Computed values

- orthorhombic Co1 Ni1 Sc2 Zn2 (Pmna): WC (remark: doubtful: it includes the strain energy of another functional's geometry) formation enthalpy -0.40 eV atom⁻¹
- orthorhombic O5 Pu1 Te1 (Pbcm): r²SCAN+rVV10 occupation n_5p per Te atom 1.8, barycentre of the filled part of the Te 5p band referenced to the valence band edge E_v -4.13 eV, occupation n_2p per O atom 4.6, barycentre of the filled part of the O 2p band referenced to the valence band edge E_v -2.83 eV
- monoclinic Lu1 S2 (P2_1/c): vdW-DF3-opt2 density 7.06 g/cm³, formation energy with respect to competing phases -1 meV/atom
- tetragonal Ba2 Fe1 O6 Te1 (I4/mmm): r²SCAN+U magnetic moment per atom 0.00 Bohr magnetons per atom
- monoclinic Ag6 In1 Zn3 (P2_1/m): r²SCAN average volume of silver atoms by Bader partitioning 18.0 Å³, average volume of zinc atoms by Bader partitioning 13.4 Å³, average volume of indium atoms by Bader partitioning 19.0 Å³
- monoclinic Bi1 In1 S2 Te1 (P2_1/m): r²SCAN+rVV10 incompressibility 31 GPa
- cubic Co1 Cu1 Ga1 V1 (F-43m): r²SCAN E_hull 125 meV/atom, cohesive energy per atom 4.15 eV atom⁻¹, density 8.37 g/cm³
- orthorhombic Co1 Mn1 (Imma), (013) slab: r²SCAN E_surf 2.02 J m-2
- Zr6Ge2Si (P-62m): r²SCAN magnetic moment per atom 0.00 Bohr magnetons per atom
- triclinic Al1 Ga1 Mg1 Se1 Te3 (P1), p-type carriers: r²SCAN + SOC maximum power factor per unit relaxation time (PF/τ) for Seebeck magnitudes ≥ 100 μV/K at room temperature 10 ×10¹⁰ W/(m K² s)
- tetragonal Mo1 Ta3 W2 (P4/mmm): r²SCAN (remark: metallic, and in good metals electrons carry most of the heat) electronic contribution to the thermal conductivity at room temperature (Wiedemann–Franz law) 100 W/(m K), ratio of bulk to shear moduli (K/G) 3.39, longitudinal elastic wave velocity (v_l) 4.59 km s⁻¹, transverse sound velocity 2.11 km s⁻¹, Debye-averaged speed of sound 2.38 km s⁻¹, θ_D 277 K, minimum lattice thermal conductivity 0.75 W/(m K)
- FeSn/SiGe(100): r²SCAN with HSE06 band edges (remark: this method failed its lab check) Schottky barrier height for electrons 0.68 eV, Schottky barrier height for holes 0.36 eV